Computed values

According to HISS+SOC, Ba2Cu (space group P-3m1, trigonal) has a near-Fermi-level density of states (DOS, window half-width ≈ 0.2 eV) of 0.859 states/eV per atom and an average Fermi velocity of 4.147 10⁵ m/s.

At the r²SCAN level, CoNi3Sn2 (space group P-3m1, trigonal) (-3.6% biaxial strain in the (0001) plane, other dimensions held) shows a near-Fermi-level density of states (DOS, window half-width ≈ 0.2 eV) of 0.599 states/eV per atom, an elastic strain energy of 54.26 meV per atom and a mean biaxial stress (tension positive) of -19.47 GPa.

At the rVV10 level, ZrTiTe4 (space group P2/m, monoclinic) (+2.4% biaxial strain in the (100) plane, other dimensions held) shows a near-Fermi-level density of states (DOS, window half-width ≈ 0.2 eV) of 0.413 states/eV per atom, an elastic strain energy of 9.549 meV per atom and a mean biaxial stress (tension positive) of 2.090 GPa.

According to BLYP, Ni7Al (space group I4/mmm, tetragonal) has a near-Fermi-level density of states (DOS, window half-width ≈ 0.2 eV) of 1.250 states/eV per atom, a near-EF spin polarization of -67.29 % and a largest on-site spin moment of 0.447 Bohr magnetons.

According to AM05, antiperovskite La3InN (space group Pm-3m, cubic) (+1.5% biaxial strain in the (001) plane) has a near-Fermi-level density of states (DOS, window half-width ≈ 0.2 eV) of 0.525 states/eV per atom, an elastic strain energy of 5.711 meV per atom and a mean biaxial stress (tension positive) of 2.263 GPa.

At the r²SCAN+rVV10 level, VRh (space group P4/mmm, tetragonal) shows a near-Fermi-level density of states (DOS, window half-width ≈ 0.2 eV) of 1.027 states/eV per atom and an average Fermi velocity of 4.585 10⁵ m/s.

According to HSE12s, the HfPdSi (010) surface (space group P21/m, monoclinic) (5.8 Å film) has a near-Fermi-level density of states (DOS, window half-width ≈ 0.2 eV) of 0.417 states/eV per atom.

At the HSE level, Mo2Ni (space group I4/mcm, tetragonal) shows a near-Fermi-level density of states (DOS, window half-width ≈ 0.2 eV) of 0.664 states/eV per atom, a polycrystalline shear modulus in the Voigt-Reuss-Hill approximation of 108.5 GPa, a modulus of elasticity (Hill average) of 285.8 GPa, a single-crystal elastic constant C11 of 403.6 GPa, a single-crystal elastic constant C12 of 225.6 GPa and a single-crystal elastic constant C13 of 158.5 GPa.

At the HISS level, AgLa2Y (space group I-4m2, tetragonal) (on the lattice of MgLa2Y) (remark: doubtful: the average over energy may be far from the value at the Fermi level itself, and can even change the other way) shows a near-Fermi-level density of states (DOS, window half-width ≈ 0.2 eV) of 1.428 states/eV per atom.

At the BLYP level, ThCr2Si2-type LaNi2As2 (+0.75% biaxial strain in the (001) plane) shows a near-Fermi-level density of states (DOS, window half-width ≈ 0.2 eV) of 0.483 states/eV per atom.

At the HSE12 level, ditantalum nitride (space group P-31m, trigonal) (+2.4% uniaxial strain along [1-100]) shows a near-Fermi-level density of states (DOS, window half-width ≈ 0.2 eV) of 0.247 states/eV per atom, an elastic strain energy of 9.270 meV per atom and a stress along the uniaxial loading direction (positive for tension) of 9.692 GPa.

At the GGA-PBEsol level, NbV4Rh5 (space group P4/mmm, tetragonal) shows a near-Fermi-level density of states (DOS, window half-width ≈ 0.2 eV) of 1.055 states/eV per atom.